{"formula": "tetragonal HfO2(101) covered by GaS(0001)", "xc": "r2SCAN+rVV10", "work of interfacial separation [J m-2]": 0.486, "shortest film–substrate distance [Å]": 3.07, "potential step due to the interface dipole [eV]": -0.681}
{"formula": "rhombohedral CoAg4Al3", "sg": "R3m, No. 160", "case": "spins alternating (0001) planes", "xc": "N12", "density of states within about 0.4 eV of the Fermi energy [states/eV per atom]": 0.431, "largest local spin magnetic moment μ_spin [μB]": 0.539}